Computed values

Calculations on AlTi2B2 in Cmmm with DFT-r2SCAN yield a volume of the conventional unit cell (10 atoms) of 113.3 Å³.
Calculations on BeRh3 in P4/mmm with DFT-r2SCAN yield a cell volume (4 atoms) of 48.72 Å³ and a volume per atom of 12.18 Å³.
Calculations on AuTeCl7 in P-1 with r²SCAN+D4 yield a volume of the unit cell of 514.8 Å³ and a number of formula units Z of 2.
With DFT-r2SCAN, we obtain for W2Mo4RuCu in Pmmm a unit cell volume (8 atoms) of 120.2 Å³.
With DFT-r2SCAN, we obtain for SrLa3Ga4Al2 in Pmmn a unit cell volume of 532.8 Å³, a number of atoms in the cell of 20 and a volume per atom of 26.64 Å³.
Calculations on CdPbSe2 in Pnma with r²SCAN+rVV10 yield a unit cell volume (Z = 4) of 434.2 Å³.
Calculations on Ag2InGa in P4/mmm with DFT (LDA) yield a volume of the conventional unit cell of 70.43 Å³ and a number of formula units Z of 1.
With GFN1-xTB (tight binding), we obtain for Ga2Al2BP5 in R3m a unit-cell volume (hexagonal axes, 30 atoms) of 599.8 Å³.